First-principles data

RhInSr3O6 in No. 167, p-type conduction by HSE06+SOC -> peak relaxation-time-normalized power factor at 300 K 15 ×10¹⁰ W/(m K² s), peak relaxation-time-normalized power factor at 600 K 16 ×10¹⁰ W/(m K² s), peak relaxation-time-normalized power factor at 900 K 16 ×10¹⁰ W/(m K² s)